At the r²SCAN with the gap of HSE06, with independent particles level, stannite CuGaSe4Zn2 in I-42m, No. 121 shows a film's extinction coefficient k at 193 nm of 1.59 and a film's refractive index n at 193 nm of 2.93. According to r²SCAN with the gap of HSE06, with independent particles, rhombohedral I2Mg2Te in R3m, No. 160 has a film's extinction coefficient k at 193 nm of 2.01 and a film's refractive index n at 193 nm of 2.95. At the r²SCAN, with independent particles level, tetragonal GaMn2Zn in P4/mmm, No. 123 shows a film's extinction coefficient k at 193 nm of 2.21 and a film's refractive index n at 193 nm of 1.37. According to r²SCAN with the gap of HSE06, with independent particles, monoclinic Rb3S3ScSe3Y2 in C2/m, No. 12 has a film's extinction coefficient k at 193 nm of 1.19 and a film's refractive index n at 193 nm of 2.28. At the r²SCAN, with independent particles level, hexagonal Ba2NiO6Ru in P63/mmc, No. 194 shows a film's extinction coefficient k at 193 nm of 0.71, a film's refractive index n at 193 nm of 1.72 and a thickness for an optical density of 3 at 193 nm of 149 nm.